First-principles data

When GaInCu2Se2Te2 in C2 is calculated with HSE06 hybrid DFT, the unit cell volume is 420.2 Å³ and the number of formula units Z is 2.
When Al3GaO6 in Cm is calculated with SevenNet-l3i5 (machine-learned potential), the unit cell volume is 198.4 Å³ and the number of formula units Z is 2.
We ran r2SCAN meta-GGA on LuSr2O3F in P4/nmm and found that its unit cell volume (Z = 2) is 231.3 Å³.
When HfUSrS6 in P-31c is calculated with r²SCAN+rVV10, the unit cell volume (18 atoms) is 471.8 Å³ and the volume per atom is 26.21 Å³.
We ran DFT (PBEsol) on Ag5Al2 in P-1 and found that its unit cell volume is 113.2 Å³ and its number of atoms in the cell is 7.
When SnCs6I2 in P4/mnc is calculated with DFT (PBE), the unit cell volume is 1510 Å³ and the number of formula units Z is 2.
We ran r2SCAN meta-GGA on Yb3Ga8 in Immm and found that its unit cell volume is 444.4 Å³ and its number of formula units Z is 2.
We ran r2SCAN meta-GGA on V2PtB2 in Cmmm and found that its unit cell volume (10 atoms) is 104.1 Å³.
When GeSiSe4 in I-4 is calculated with r²SCAN+rVV10, the unit cell volume is 315.6 Å³ and the number of formula units Z is 2.
When HfSSe in Pnma is calculated with r2SCAN meta-GGA, the unit cell volume is 257.8 Å³ and the number of atoms in the cell is 12.
We ran HSE06 hybrid DFT on BiHf2 in I4/mmm and found that its unit cell volume is 280.8 Å³ and its number of formula units Z is 4.
When BaMn2BiAs in I4mm is calculated with SevenNet-0 (machine-learned potential) (remark: not the ground state), the unit cell volume (10 atoms) is 237.7 Å³.
When K2CrF4 in I4/mmm is calculated with r²SCAN+U, the unit cell volume (Z = 2) is 222.6 Å³.
When hexagonal-diamond germanium in P63/mmc is calculated with Tersoff (force field), the unit cell volume (4 atoms) is 90.50 Å³ and the volume per atom is 22.63 Å³.
When sphalerite-type cadmium selenide is calculated with DFT (PBEsol), the unit cell volume is 225.9 Å³, the number of formula units Z is 4 and the volume per atom is 28.24 Å³.
We ran r2SCAN meta-GGA on TcCoO3 in P1 and found that its unit cell volume (20 atoms) is 211.2 Å³.
When La3LuS6 in P3m1 is calculated with SCAN0, the unit cell volume (Z = 1) is 255.1 Å³.
When InAgCa2 in P4/mmm is calculated with r2SCAN meta-GGA, the unit cell volume is 106.9 Å³ and the number of atoms in the cell is 4.
When PbSnCaTe3 in Imm2 is calculated with PET-OMAD-S (machine-learned potential), the unit cell volume (12 atoms) is 386.9 Å³.
We ran r2SCAN meta-GGA on Pt6Nb2TaW3 in C2/m and found that its unit cell volume (Z = 2) is 377.4 Å³.
We ran r²SCAN0+SOC on Al5NPAs3 in Cm and found that its unit cell volume is 380.3 Å³ and its number of formula units Z is 2.
When RhMnHf2 in P4/mmm is calculated with r2SCAN meta-GGA, the unit cell volume (4 atoms) is 65.48 Å³.
We ran DFT (PBE) on Li6SiMoO8 in Pm and found that its unit cell volume (16 atoms) is 173.7 Å³.
We ran r2SCAN meta-GGA on MgNiTe in F-43m and found that its unit cell volume (12 atoms) is 222.2 Å³.
When Al3NiMo2 in R-3m is calculated with DFT-LDA, the unit cell volume (hexagonal axes, 18 atoms) is 240.2 Å³ and the volume per atom is 13.34 Å³.
We ran PET-OMat-S (machine-learned potential) on PdIrNb6 in I4/mmm and found that its unit cell volume is 279.6 Å³ and its number of formula units Z is 2.
We ran r2SCAN meta-GGA on CdPdInBa in R3m and found that its unit cell volume (hexagonal axes, Z = 3) is 345.2 Å³ and its volume per atom is 28.77 Å³.
We ran GFN1-xTB (tight binding) on titanium disulfide (TiS2) in P42/mnm (remark: doubtful: it relaxed to a cell whose proportions differ from the given one's by over 8%) and found that its unit cell volume (Z = 2) is 109.1 Å³ and its volume per atom is 18.18 Å³.
We ran DFT (PBEsol) on Zr2CO in R-3m and found that its unit cell volume (hexagonal axes, Z = 3) is 148.0 Å³.
We ran HSE06 hybrid DFT on HgCd2MgS4 in P3m1 and found that its unit cell volume is 199.6 Å³ and its number of atoms in the cell is 8.
We ran AM05 on CaCdZn3Se5 in Imm2 and found that its unit cell volume (20 atoms) is 512.6 Å³ and its volume per atom is 25.63 Å³.
We ran DFT (PBEsol) on GaIn2N3 in Imm2 and found that its unit cell volume (12 atoms) is 168.0 Å³ and its volume per atom is 14.00 Å³.